First-principles data

Within PBEsol+DMFT, YPt2NiB (P4/mmm, no. 123) is found to have a Sommerfeld coefficient of 8.330 mJ/(mol K²).
Ti4Co2Ni3 (C2/m, no. 12) was studied in r²SCAN, where its E_above_hull equals 120 meV per atom, its cohesion energy equals 4.98 eV atom⁻¹, its total density of states (TDOS) at EF equals 0.66 per eV per atom, its bare electronic specific heat coefficient γ equals 13.95 mJ/(mol K²) and its density ρ equals 6.91 g cm⁻³.
Within r²SCAN, BiIr4S8 (C2/m, no. 12) is found to have an E_above_hull of 0.0 meV per atom, a cohesion energy of 4.72 eV atom⁻¹, a total density of states (TDOS) at EF of 0.04 per eV per atom, a bare electronic specific heat coefficient γ of 1.0 mJ/(mol K²), a density ρ of 8.65 g cm⁻³ and a spin-orbit-corrected formation energy per atom of -0.524 eV atom⁻¹.
Within r²SCAN, Co2FeGe (P4/mmm, no. 123) is found to have an E_above_hull of 115 meV per atom, a cohesion energy of 4.59 eV atom⁻¹, a total density of states (TDOS) at EF of 0.23 per eV per atom, a bare electronic specific heat coefficient γ of 2.16 mJ/(mol K²) and a density ρ of 8.67 g cm⁻³.
Within r²SCAN, BaSr2O3 (Immm, no. 71) is found to have a vibrational entropy S_vib at T = 50 K of 16.8 J/(mol K), a vibrational entropy S_vib at T = 100 K of 57.6 J/(mol K), a vibrational entropy S_vib at T = 200 K of 130.8 J/(mol K), a vibrational entropy S_vib at T = 298 K of 183.0 J/(mol K), a vibrational entropy S_vib at T = 600 K of 282.6 J/(mol K) and a vibrational entropy S_vib at T = 1000 K of 358.2 J/(mol K).
Within r²SCAN, Zr2TiNi3PdAs4 (Pm, no. 6) is found to have an E_above_hull of 55 meV per atom, a cohesion energy of 4.95 eV atom⁻¹, a total density of states (TDOS) at EF of 0.21 per eV per atom, a bare electronic specific heat coefficient γ of 5.3 mJ/(mol K²) and a density ρ of 7.59 g cm⁻³.
CmSiO4 (I4_1/amd, no. 141) was studied in r²SCAN, where its E_above_hull equals 101 meV per atom, its cohesion energy equals 6.27 eV atom⁻¹, its total density of states (TDOS) at EF equals 0.40 per eV per atom, its bare electronic specific heat coefficient γ equals 1.14 ×10⁻⁴ k_B/K per atom, its density ρ equals 7.34 g cm⁻³ and its net magnetic moment equals 6 μB per formula unit.
Within r²SCAN, Ta2Ga5 (P4/mbm, no. 127) is found to have an E_above_hull of 11 meV per atom, a cohesion energy of 4.53 eV atom⁻¹, a total density of states (TDOS) at EF of 0.33 per eV per atom, a bare electronic specific heat coefficient γ of 5.46 mJ/(mol K²), a density ρ of 9.96 g cm⁻³ and a spin-orbit-corrected formation energy per atom of -0.226 eV atom⁻¹.
Within r²SCAN, Sc3SnO (P4/mbm, no. 127) is found to have a vibrational entropy S_vib at T = 50 K of 11.0 J/(mol K), a vibrational entropy S_vib at T = 100 K of 40.0 J/(mol K), a vibrational entropy S_vib at T = 200 K of 98.0 J/(mol K), a vibrational entropy S_vib at T = 298 K of 140.5 J/(mol K), a vibrational entropy S_vib at T = 600 K of 223.0 J/(mol K) and a vibrational entropy S_vib at T = 1000 K of 286.0 J/(mol K).
Within PBEsol+DMFT, NbW2Re4 (I4mm, no. 107) is found to have a Sommerfeld coefficient of 13.041 mJ/(mol K²).
A (0001) film of Fe (about 8 Å thick) was studied in PBEsol+DMFT, where its Sommerfeld coefficient equals 6.850 mJ/(mol K²).
Within r²SCAN, PrIrGe2 (Immm, no. 71) (remark: 4f levels left out) is found to have an E_above_hull of 5 meV per atom, a total density of states (TDOS) at EF of 0.36 per eV per atom, a bare electronic specific heat coefficient γ of 3.36 mJ/(mol K²), a density ρ of 9.88 g cm⁻³ and a spin-orbit-corrected formation energy per atom of -0.849 eV atom⁻¹.
Within r2SCAN+U, FePdO4 (I4_1md, no. 109) is found to have a heat capacity at constant volume (50 K) of 11.4 J/(mol K), a heat capacity at constant volume (100 K) of 41.4 J/(mol K), a heat capacity at constant volume (200 K) of 87.0 J/(mol K), a heat capacity at constant volume (298 K) of 112.8 J/(mol K), a heat capacity at constant volume (600 K) of 138.0 J/(mol K) and a heat capacity at constant volume (1000 K) of 145.2 J/(mol K).
Within PBEsol+DMFT, Ti4CoPd (P4/mmm, no. 123) is found to have a Sommerfeld coefficient of 18.018 mJ/(mol K²).
Within r²SCAN, Hf6Zn23Si (Fm-3m, no. 225) is found to have an E_above_hull of 0.0 meV per atom, a cohesion energy of 2.82 eV atom⁻¹, a total density of states (TDOS) at EF of 0.24 per eV per atom, a bare electronic specific heat coefficient γ of 17.4 mJ/(mol K²), a density ρ of 9.52 g cm⁻³ and a spin-orbit-corrected formation energy per atom of -0.262 eV atom⁻¹.
Eu2GeOsO8 (C2, no. 5) was studied in r²SCAN, where its E_above_hull equals 0.0 meV per atom, its cohesion energy equals 5.48 eV atom⁻¹, its total density of states (TDOS) at EF equals 0.45 per eV per atom, its bare electronic specific heat coefficient γ equals 12.6 mJ/(mol K²) and its density ρ equals 7.58 g cm⁻³.